Calculated properties

Sc$_{2}$MnNiGa$_{4}$ [Amm2] was studied in r2SCAN, where its main component V$_{zz}$ of the EFG tensor at Mn equals -1.63 ×10²¹ V/m², its asymmetry parameter of the electric field gradient at Mn equals 0.21, its Mn quadrupolar coupling magnitude equals 13.0 MHz, its highest NQR transition frequency for Mn equals 3.87 MHz, its main component V$_{zz}$ of the EFG tensor at Ni equals 3.33 ×10²¹ V/m² and its asymmetry parameter of the electric field gradient at Ni equals 0.66.